Compound, Space group, Functional, Result
AgZnGaSe3, Cm, HSE06, "κph(300 K) along a from HSE06 Boltzmann transport calculations 2.59 W/m·K; lattice contribution to the thermal conductivity along b at 300 K (Boltzmann transport, HSE06 hybrid functional) 3.26 W/m·K; lattice thermal conductivity along the c axis at 300 K (BTE, HSE06) 2.70 W/m·K; phonon MFP at 50% of cumulative κL at 300 K from the HSE06 Boltzmann transport equation 116.2 nm; direction-averaged LTC in the isotopically pure limit at 300 K (phonon BTE at the HSE06 level) 2.87 W/m·K; relative weight of the four-phonon channel in the scattering of phonons that carry heat, from HSE06-based Boltzmann transport at 300 K 24.7 %"
Lu2CCl2, R-3m, r²SCAN+rVV10, electron effective mass in the ab plane 0.34 mₑ